Simulation summary

At the r2SCAN level, hexagonal Ca5P3H [P6_3/mcm] shows a conventional cell volume (18 atoms) of 385.9 Å³. At the r2SCAN level, trigonal SrCu2GeSe4 [P3_121] shows a conventional cell volume of 578.6 Å³ and a number of formula units Z of 3.